Crystal	Symmetry	Method	Result
CoIr$_6$Ru	#123	DFT (r2SCAN)	density of states at the Fermi level with spin-orbit coupling 0.80 per eV per atom; atomisation energy per atom including spin-orbit effects 6.16 eV/atom
In$_2$Pd$_3$Sb$_2$	#14	DFT (r2SCAN)	density of states at the Fermi level with spin-orbit coupling 0.32 per eV per atom
Ir$_2$RuY$_5$	#55	DFT (r2SCAN)	density of states at the Fermi level with spin-orbit coupling 0.62 per eV per atom; atomisation energy per atom including spin-orbit effects 5.48 eV/atom
Ag$_2$O$_4$Pt	#12	DFT (r2SCAN)	density of states at the Fermi level with spin-orbit coupling 0.25 per eV per atom
Pd$_5$PtY$_6$	#65	DFT (r2SCAN)	density of states at the Fermi level with spin-orbit coupling 0.57 per eV per atom
MoNbTa$_2$Te$_8$	#44	r2SCAN+rVV10	density of states at the Fermi level with spin-orbit coupling 0.40 per eV per atom
Ga$_5$Pt$_4$Y$_2$	#69	DFT (r2SCAN)	density of states at the Fermi level with spin-orbit coupling 0.26 per eV per atom
As$_5$Sn$_6$	#12	r2SCAN+rVV10	density of states at the Fermi level with spin-orbit coupling 0.37 per eV per atom
CLa$_3$Tl	#221	DFT (r2SCAN)	density of states at the Fermi level with spin-orbit coupling 0.55 per eV per atom
Pd2SnSb	Pmma	DFT (r2SCAN)	density of states at the Fermi level with spin-orbit coupling 0.38 per eV per atom
Au$_3$Ni$_{13}$	#38	DFT (r2SCAN)	density of states at the Fermi level with spin-orbit coupling 1.16 per eV per atom
NiSn	#191	DFT (r2SCAN)	density of states at the Fermi level with spin-orbit coupling 0.61 per eV per atom
AuCu$_4$Pd$_4$	#139	DFT (r2SCAN)	density of states at the Fermi level with spin-orbit coupling 0.49 per eV per atom
Ag$_2$CuGeTe$_4$	#82	r2SCAN+rVV10	density of states at the Fermi level with spin-orbit coupling 0.57 per eV per atom
La6NiIr2	P21/c	DFT (r2SCAN)	density of states at the Fermi level with spin-orbit coupling 1.02 per eV per atom; atomisation energy per atom including spin-orbit effects 4.98 eV/atom
Ca$_5$Sn$_2$	#66	DFT (r2SCAN)	density of states at the Fermi level with spin-orbit coupling 0.18 per eV per atom
Au$_{12}$Ge	#204	DFT (r2SCAN)	density of states at the Fermi level with spin-orbit coupling 0.37 per eV per atom
Pu2Ni2Sn	P4/mbm	DFT (r2SCAN)	density of states at the Fermi level with spin-orbit coupling 1.32 per eV per atom
Au$_2$Pd$_2$V	#139	DFT (r2SCAN)	density of states at the Fermi level with spin-orbit coupling 0.72 per eV per atom
CaHf$_5$N$_6$	#12	DFT (r2SCAN)	density of states at the Fermi level with spin-orbit coupling 0.24 per eV per atom; atomisation energy per atom including spin-orbit effects 6.93 eV/atom
HfTiGe2Sb2	P4mm	DFT (r2SCAN)	density of states at the Fermi level with spin-orbit coupling 0.37 per eV per atom
CeLa$_2$N$_4$Pu	#10	DFT (r2SCAN)	density of states at the Fermi level with spin-orbit coupling 0.59 per eV per atom
Ga$_2$Hf$_3$Sb	#57	DFT (r2SCAN)	density of states at the Fermi level with spin-orbit coupling 0.48 per eV per atom
AuGe	Fddd	DFT (r2SCAN)	density of states at the Fermi level with spin-orbit coupling 0.43 per eV per atom
Pt$_2$Sn$_4$Sr	#62	DFT (r2SCAN)	density of states at the Fermi level with spin-orbit coupling 0.45 per eV per atom
Cr2CoIr8	C2/m	DFT (r2SCAN)	density of states at the Fermi level with spin-orbit coupling 0.73 per eV per atom; atomisation energy per atom including spin-orbit effects 5.82 eV/atom
As$_2$BiCa$_4$	#122	r2SCAN+rVV10	density of states at the Fermi level with spin-orbit coupling 0.52 per eV per atom
C$_{12}$H$_{16}$AuS$_8$	#1	r2SCAN+rVV10	density of states at the Fermi level with spin-orbit coupling 0.13 per eV per atom
BiPd$_3$	#59	DFT (r2SCAN)	density of states at the Fermi level with spin-orbit coupling 0.51 per eV per atom
C$_4$NbTa$_4$	#87	DFT (r2SCAN)	density of states at the Fermi level with spin-orbit coupling 0.34 per eV per atom; atomisation energy per atom including spin-orbit effects 8.13 eV/atom
AgBa$_2$Bi	#123	r2SCAN+rVV10	density of states at the Fermi level with spin-orbit coupling 0.34 per eV per atom
HfSc	#187	DFT (r2SCAN)	density of states at the Fermi level with spin-orbit coupling 1.18 per eV per atom; atomisation energy per atom including spin-orbit effects 4.99 eV/atom